Calculated properties

* a-FeMoB (atomic ratio Fe:Mo:B = 73:5:22): r2SCAN (remark: a learned potential made the glass; this method failed its lab check) κ_ph at 300 K 0.90 W m⁻¹ K⁻¹
* amorphous Fe57B25Hf18: r2SCAN (remark: a learned potential made the glass; this method failed its lab check) κ_ph at 300 K 0.53 W m⁻¹ K⁻¹
* a-FeCoP (atomic ratio Fe:Co:P = 85:5:10): r2SCAN (remark: a learned potential made the glass; some cells are partly ordered; this method failed its lab check) κ_ph at 300 K 0.97 W m⁻¹ K⁻¹